Calculated properties

crystal  space group  functional  formation enthalpy [eV/atom]
cubic RbI2Br  P2_13, no. 198  r2SCAN+rVV10  -0.98
tetragonal ZnIn2SnN4  P-42m, no. 111  r2SCAN  -0.07